Computed values

## PaB12 (Fm-3m)
PBEsol results
magnetic moment per formula unit: 0.00 μB

## o-Ni$_4$B$_3$
r2SCAN results
magnetic moment per formula unit: 0.00 μB

## RuV$_2$Si (F$\bar{4}$3m, #216)
r2SCAN results
magnetic moment per formula unit: 1.97 μB

## InNaP$_2$O$_7$ (P2$_1$/c, #14)
r2SCAN results
magnetic moment per formula unit: 0.00 μB

## Ge$_4$ICl (P3m1, #156)
r2SCAN+D4 results
magnetic moment per formula unit: 0.00 μB

## Cu$_4$OI$_2$ (C2, #5)
r2SCAN+rVV10 results
magnetic moment per formula unit: 0.00 μB

## Ni$_3$Rh (I4/mmm, #139)
r2SCAN results
magnetic moment per formula unit: 3.33 μB

## BiCdCs (P2$_1$3, #198)
PBE results
magnetic moment per formula unit: 0.00 μB

## Co$_3$Pd$_3$GeSi$_2$ (P$\bar{6}$, #174)
r2SCAN+rVV10 results
remark: another spin order may be lower
magnetic moment per formula unit: 3.48 μB

## Cs2IrF6 (Fm-3m)
r2SCAN results
remark: another spin order may be lower
magnetic moment per formula unit: 1.00 μB

## RhLiS$_2$ (P$\bar{3}$m1, #164)
r2SCAN results
magnetic moment per formula unit: 0.00 μB

## Zn$_9$Rh$_2$Sr (I4$_1$/amd, #141)
r2SCAN results
magnetic moment per formula unit: 0.00 μB

## Ir$_3$Os$_7$La$_{10}$Si$_{10}$ (P$\bar{4}$m2, #115)
r2SCAN results
magnetic moment per formula unit: 0.00 μB

## TiCr2Ag9 (P4/mmm)
AM05 results
remark: another spin order may be lower
magnetic moment per formula unit: 11.01 μB

## KHf2Au3Ga3 (P-6m2)
r2SCAN results
magnetic moment per formula unit: 0.00 μB

## Mg$_5$ScLa$_2$ (I4/mmm, #139)
r2SCAN results
magnetic moment per formula unit: 0.74 μB

## SiO2 (C2)
r2SCAN results
magnetic moment per formula unit: 0.00 μB

## CdTh$_2$Te (Fm$\bar{3}$m, #225)
PBEsol results
magnetic moment per formula unit: 0.00 μB

## CoFe$_2$ (Fmmm, #69)
PBEsol results
remark: another spin order may be lower
magnetic moment per formula unit: 6.67 μB

## PuLaN$_2$ (R$\bar{3}$m, #166)
r2SCAN results
magnetic moment per formula unit: 0.00 μB

## TaScGe (Pnma, #62)
r2SCAN results
remark: the magnetic order is undecided
magnetic moment per formula unit: 0.50 μB

## fct FePt
LDA (VWN) results
magnetic moment per formula unit: 3.15 μB

## ZrZnK$_2$Se$_4$ (Pmn2$_1$, #31)
r2SCAN+rVV10 results
magnetic moment per formula unit: 0.00 μB

## KHfAsSe (R3m)
r2SCAN results
magnetic moment per formula unit: 0.00 μB

## Hf$_2$N$_2$S (P$\bar{3}$m1, #164)
PBE results
magnetic moment per formula unit: 0.00 μB

## Cu$_2$PbO$_2$ (C2/c, #15)
r2SCAN+rVV10 results
magnetic moment per formula unit: 0.00 μB

## SiAs$_4$Se$_4$ (P$\bar{3}$m1, #164)
r2SCAN+D4 results
magnetic moment per formula unit: 0.00 μB

## Rb4ZrTe4 (P42/nmc)
r2SCAN+rVV10 results
magnetic moment per formula unit: 0.00 μB

## YbNiGa2 (Cmcm)
r2SCAN results
magnetic moment per formula unit: 0.00 μB

## CrNaKO$_4$ (P3m1, #156)
r2SCAN results
magnetic moment per formula unit: 0.00 μB

## Pd$_3$Pt$_2$Mn$_5$ (P2/m, #10)
PBEsol results
remark: another spin order may be lower
magnetic moment per formula unit: 22.06 μB

## Zr$_3$Ga$_7$N$_9$ (P3m1, #156)
r2SCAN results
magnetic moment per formula unit: 0.00 μB